With r2SCAN+D3(BJ), we obtain for C8H5ClN4 (P-1) a volume of the unit cell of 396.8 Å³, a number of atoms in the cell of 36 and a volume per atom of 11.02 Å³.

Calculations on Sr3In2O5Se (P4/mmm) with r²SCAN yield a volume of the unit cell of 192.7 Å³, a number of formula units Z of 1 and a volume per atom of 17.52 Å³.

With Stillinger-Weber (force field), we obtain for wurtzite CdTe (P63mc) a volume of the unit cell of 135.9 Å³ and a number of atoms in the cell of 4.

Calculations on La3TlO6 (Cmc21) with r²SCAN yield a volume of the unit cell (Z = 4) of 666.4 Å³.

Calculations on Sn8Au2NiCo (Pmmm) with r²SCAN yield a volume of the unit cell of 269.1 Å³, a number of formula units Z of 1 and a volume per atom of 22.43 Å³.

With r²SCAN, we obtain for Sr4NiRh2C5 (C2/m) a volume of the unit cell of 446.2 Å³ and a number of atoms in the cell of 24.

Calculations on Ge3MoN4 (R3m) with r²SCAN yield a volume of the unit cell (hexagonal axes) of 302.2 Å³ and a number of formula units Z of 3.

With r²SCAN, we obtain for HZO (P21/c) a volume of the unit cell of 267.6 Å³, a number of atoms in the cell of 24 and a volume per atom of 11.15 Å³.

With HSE06+D3, we obtain for Mg(AsF6)2 (P-4m2) a volume of the unit cell (15 atoms) of 206.4 Å³.

With r²SCAN, we obtain for AlInGa3N5 (Cm) a volume of the unit cell (20 atoms) of 198.0 Å³.

With r²SCAN, we obtain for Mg4RhHg2Ag (R-3m) a volume of the unit cell (hexagonal axes, 24 atoms) of 430.7 Å³ and a volume per atom of 17.94 Å³.

With LDA, we obtain for CdCrO3(SO4) (P21) a volume of the unit cell (20 atoms) of 307.4 Å³ and a volume per atom of 15.37 Å³.

Calculations on Li2PdY3 (P4/mmm) with PBEsol yield a volume of the unit cell of 140.1 Å³ and a number of atoms in the cell of 6.

Calculations on CdZnHgBeS4 (Cm) with PBEsol yield a volume of the unit cell of 326.5 Å³ and a number of atoms in the cell of 16.

Calculations on UOF2 (P63/mmc) with r2SCAN+rVV10 yield a volume of the unit cell (8 atoms) of 97.68 Å³ and a volume per atom of 12.21 Å³.

Calculations on ZnCd4STe4 (Cm) with MACE-MPA-0 (machine-learned potential) yield a volume of the unit cell of 657.1 Å³ and a number of atoms in the cell of 20.

With PBE+D3(BJ), we obtain for Ga2Au2SSe3 (P3m1) a volume of the unit cell of 201.7 Å³ and a number of atoms in the cell of 8.

With r²SCAN, we obtain for Cr2YSe4 (I41/amd) a volume of the unit cell of 623.0 Å³ and a number of formula units Z of 4.

With r2SCAN+D4, we obtain for germanium ditelluride (P63/mmc) a volume of the unit cell (Z = 2) of 191.1 Å³ and a volume per atom of 31.85 Å³.

With MEAM (force field), we obtain for NiCoFe2 (P4/mmm) a volume of the unit cell of 45.79 Å³ and a number of formula units Z of 1.

With r²SCAN, we obtain for LuVNi2Sb2 (I-42d) a volume of the unit cell (Z = 4) of 448.1 Å³.

With PET-OMAD-S (machine-learned potential), we obtain for CuAg3Se2 (R-3m) a volume of the unit cell (hexagonal axes, Z = 3) of 485.5 Å³.

With PET-OMAD-S (machine-learned potential), we obtain for BiTi4Hf4AsSb2 (Amm2) a volume of the unit cell (24 atoms) of 462.2 Å³ and a volume per atom of 19.26 Å³.

With PBEsol, we obtain for ZnCdSe2 (P3m1) a volume of the unit cell of 100.4 Å³, a number of formula units Z of 1 and a volume per atom of 25.10 Å³.

Calculations on V2O5P (I41/amd) with r²SCAN yield a volume of the unit cell of 359.0 Å³ and a number of atoms in the cell of 32.

With r²SCAN, we obtain for Sc2YSiC (P4/mmm) a volume of the unit cell (5 atoms) of 94.55 Å³ and a volume per atom of 18.91 Å³.

Calculations on Li2GeS3 (Imm2) with PBEsol yield a volume of the unit cell (12 atoms) of 241.2 Å³.

Calculations on α-tin with PET-OMAD-S (machine-learned potential) yield a volume of the unit cell of 278.3 Å³ and a number of atoms in the cell of 8.

Calculations on ZnEr2BaO5 (Pnma) with PBE yield a volume of the unit cell (Z = 4) of 497.9 Å³ and a volume per atom of 13.83 Å³.

Calculations on ZrHf2CN2 (I4mm) with r²SCAN yield a volume of the unit cell of 144.0 Å³, a number of atoms in the cell of 12 and a volume per atom of 12.00 Å³.

Calculations on antifluorite lithium sulphide (Fm-3m) with r²SCAN yield a volume of the unit cell of 183.6 Å³ and a number of atoms in the cell of 12.

Calculations on ZnEu2Ge2OS6 (P-421m) with PBE+D3 yield a volume of the unit cell of 527.0 Å³, a number of formula units Z of 2 and a volume per atom of 21.96 Å³.